{"compound": "Ni3HgAl2", "space_group": "P4/mmm", "method": "DFT-PBEsol", "density of states within about 0.2 eV of the Fermi level [states/eV per atom]": 0.466}
{"compound": "ZrNi2Si2", "space_group": "I4/mmm", "system": "+2% biaxial strain in the (100) plane", "method": "DFT-r2SCAN", "density of states within about 0.2 eV of the Fermi level [states/eV per atom]": 0.585, "energy relative to the unstrained cell [meV/atom]": 10.37, "mean in-plane stress, positive in tension [GPa]": 5.901}
{"compound": "Nb8Pb", "space_group": "I4/mmm", "method": "DFT-PBEsol", "density of states within about 0.2 eV of the Fermi level [states/eV per atom]": 1.110, "shear modulus (Hill average) [GPa]": 39.56, "Young's modulus (Hill average) [GPa]": 109.9, "elastic constant C11 [GPa]": 198.5, "elastic constant C12 [GPa]": 154.5, "elastic constant C13 [GPa]": 135.7}
{"compound": "Co3AgAl4", "space_group": "P4/mmm", "system": "under an applied pressure of 3 GPa", "method": "HSE12s", "remark": "doubtful: the k-mesh, or the interpolation on it, may be too coarse", "density of states within about 0.2 eV of the Fermi level [states/eV per atom]": 0.237}
{"compound": "NbSe", "space_group": "P-6m2", "method": "SCAN", "density of states within about 0.2 eV of the Fermi level [states/eV per atom]": 0.655, "mean Fermi velocity [10⁵ m/s]": 5.134}
{"compound": "Ti4AlSnC2", "space_group": "P-6m2", "method": "r2SCAN+SOC", "density of states within about 0.2 eV of the Fermi level [states/eV per atom]": 0.344}
{"compound": "VW", "space_group": "Fd-3m", "method": "DFT-PBEsol", "density of states within about 0.2 eV of the Fermi level [states/eV per atom]": 0.876, "mean Fermi velocity [10⁵ m/s]": 5.273, "Drude plasma energy (mean over directions) [eV]": 7.394, "resistivity times mean free path, ρλ (mean over directions) [10⁻¹⁶ Ω m²]": 5.830, "energy relative to the Cmmm structure [meV/atom]": -13.13}
{"compound": "Al4N3As", "space_group": "Pmm2", "system": "on the lattice of Ga4N3As", "method": "DFT-PBEsol", "density of states within about 0.2 eV of the Fermi level [states/eV per atom]": 0.103}
{"compound": "full-Heusler MnCo2Si", "system": "biaxial ε∥ = +2%, (111) plane", "method": "DFT (LDA)", "remark": "doubtful: the average over energy may be far from the value at the Fermi level itself, and can even change the other way", "density of states within about 0.2 eV of the Fermi level [states/eV per atom]": 0.349, "mean Fermi velocity [10⁵ m/s]": 4.592, "spin polarisation near the Fermi level [%]": 70.36}
{"compound": "CuIn2Bi", "space_group": "R3m", "system": "under an applied pressure of 3 GPa", "method": "DFT-HSE06", "density of states within about 0.2 eV of the Fermi level [states/eV per atom]": 0.355, "mean Fermi velocity [10⁵ m/s]": 10.82}
{"compound": "Hf2ZrNiSi4", "space_group": "Pmm2", "method": "DFT-PBEsol", "density of states within about 0.2 eV of the Fermi level [states/eV per atom]": 0.373}
{"compound": "Ni3S", "space_group": "Cmcm", "method": "BEEF-vdW", "density of states within about 0.2 eV of the Fermi level [states/eV per atom]": 1.013}
{"compound": "CaPtIn5", "space_group": "P4/mmm", "method": "DFT-r2SCAN", "density of states within about 0.2 eV of the Fermi level [states/eV per atom]": 0.330}
{"compound": "Hf4NiGaN2", "space_group": "P-6m2", "method": "rSCAN", "density of states within about 0.2 eV of the Fermi level [states/eV per atom]": 0.608}
{"compound": "τ-MnAl", "space_group": "P4/mmm", "system": "+0.5% [100] uniaxial strain", "method": "r2SCAN+SOC", "density of states within about 0.2 eV of the Fermi level [states/eV per atom]": 0.516, "largest spin moment on one atom [μB]": 2.836, "largest orbital moment on one atom, in size [μB]": 0.013, "experiment": "unstrained MnAl (τ, P4/mmm): ordered moment 1.94 μB (for Mn)"}
{"compound": "Mn2AlAu", "space_group": "P4/mmm", "system": "at the lattice parameters of Mn2AlZn", "method": "DFT-PBEsol", "density of states within about 0.2 eV of the Fermi level [states/eV per atom]": 1.173, "mean Fermi velocity [10⁵ m/s]": 1.875, "spin polarisation near the Fermi level [%]": -61.52, "largest spin moment on one atom [μB]": 2.456, "orbital moment of the most magnetic element [μB]": 0.044}